Calculated properties

compound & symmetry & theory & result \\
\hline
Nb2NiRuSn2 intermetallic & I-42d & r2SCAN & electronic permittivity 24.4; ionic permittivity 10.9; refractive index 4.94; birefringence 0.005; reflectance below the gap 0.440; electronic polarisability 23.8 Å³ per formula unit \\
Gd5Si4 (gadolinium silicide) & Pnma & r2SCAN & permittivity at 633 nm (ε1) 8.8; permittivity at 633 nm (ε2) 16 \\